Computed values

According to r2SCAN, tetragonal Ba2Li intermetallic [I4/mcm] has a cell volume (Z = 4) of 633.3 Å³.
According to PBE, monoclinic Pt2PdSi (platinum palladium silicide) [P2_1/m] has a cell volume of 132.0 Å³ and a number of atoms in the cell of 8.
At the r2SCAN level, cubic O4Ra2Si [P2_13] shows a cell volume of 577.1 Å³, a number of atoms in the cell of 28 and a volume per atom of 20.61 Å³.
According to HSE06, monoclinic TlScGa2O6 (thallium scandium gallium oxide) [Cm] has a cell volume of 250.0 Å³, a number of formula units Z of 2 and a volume per atom of 12.50 Å³.
According to PET-OMAD-S+D3(BJ) (machine-learned potential), Al3B4P5As2 [Imm2] has a cell volume of 425.7 Å³ and a number of atoms in the cell of 28.
At the SevenNet-0 (machine-learned potential) level, rhombohedral Cd5SSe2Te2 [R3m] shows a cell volume (hexagonal axes, 30 atoms) of 948.7 Å³ and a volume per atom of 31.62 Å³.
According to r2SCAN, tetragonal BrOSm [P4/nmm] has a cell volume (Z = 2) of 130.6 Å³ and a volume per atom of 21.76 Å³.
According to HSE06, monoclinic Cd3MgSe5TeZn2 [Cm] has a cell volume of 660.1 Å³ and a number of formula units Z of 2.
According to r2SCANh, InAl4N5 [I-4] has a cell volume (20 atoms) of 224.2 Å³.
At the PBEsol level, monoclinic FeCoPt6Ni6 intermetallic [Cm] shows a cell volume of 358.5 Å³ and a number of atoms in the cell of 28.
At the r2SCAN level, Sc4Co3Sb4 [Pm] shows a cell volume of 215.5 Å³ and a number of formula units Z of 1.
According to HSE06, monoclinic La3S3Se2TeTl3 [Cm] has a cell volume of 768.2 Å³ and a number of formula units Z of 2.
At the r2SCAN+rVV10 level, triclinic CuOs2F12 (copper osmium fluoride) [P-1] shows a cell volume of 188.7 Å³ and a number of atoms in the cell of 15.
According to LAK, trigonal Al3AsPSb [P3m1] has a cell volume of 148.9 Å³ and a number of formula units Z of 1.
At the r2SCAN level, chalcopyrite GeP2Zn shows a cell volume (Z = 4) of 318.4 Å³ and a volume per atom of 19.90 Å³.
At the PBEsol level, rhombohedral Hf2TaN2 (hafnium tantalum nitride) [R3m] shows a cell volume (hexagonal axes) of 195.8 Å³, a number of atoms in the cell of 15 and a volume per atom of 13.05 Å³.
At the PBEsol level, tetragonal LuTlTe2 (lutetium thallium telluride) [I4/mcm] shows a cell volume (16 atoms) of 517.6 Å³.
According to r2SCAN, LuZnGaO4 [P21/m] has a cell volume (Z = 4) of 332.9 Å³.
At the rVV10 level, Fe6AlGaSi4 [P6/mmm] shows a cell volume (12 atoms) of 164.3 Å³.
At the HISS level, orthorhombic TiNi5 intermetallic [Cmmm] shows a cell volume (12 atoms) of 130.9 Å³.
At the PBEsol level, CaMgHf2O6 [Imm2] shows a cell volume (20 atoms) of 242.9 Å³ and a volume per atom of 12.14 Å³.
According to r2SCAN+rVV10, ZrNiZnAl [P-6m2] has a cell volume of 122.4 Å³ and a number of atoms in the cell of 8.
According to r2SCAN, trigonal B2Ca3GePt9 [P-3m1] has a cell volume (15 atoms) of 256.1 Å³ and a volume per atom of 17.07 Å³.
According to PBEsol, Mn3Co3Sn2 [P-4m2] has a cell volume of 106.7 Å³ and a number of formula units Z of 1.